Calculated properties

Crystal, Space group, Case, Theory, Remark, Result
SrTa2SO5, Cm, -, HSE, -, heat of formation -2.82 eV atom⁻¹
SnPb2CGe2, I-4m2, -, r²SCAN, -, V/N 26.3 Å³/atom
C26H16, P-1, at 2 GPa, r²SCAN+D3(BJ), -, min. optical phonon freq. at Γ (imag. as negative) 61.35 cm^-1
Pr2Ni2Sn, Immm, -, r²SCAN, -, n(Sn 5p) per atom summed over filled states 3.1; mean energy of the filled tin 5p states measured from the Fermi level -2.54 eV
Ba3Zn2, P4/mmm, -, r²SCAN, -, Ba 5d contribution to N(E_F) in states per eV per Ba atom 0.98; Zn 3d contribution to N(E_F) in states per eV per Zn atom 0.005
TaMoN2, Pmm2, -, HSE, -, heat of formation -0.78 eV atom⁻¹
Li2HgSe2, I4/mmm, -, PET-OMat-S (machine-learned potential), without LO-TO splitting, highest optical phonon frequency at Γ 243 cm^-1
AuAl, P213, -, GGA-PBEsol, -, min. optical phonon freq. at Γ (imag. as negative) 45.06 cm^-1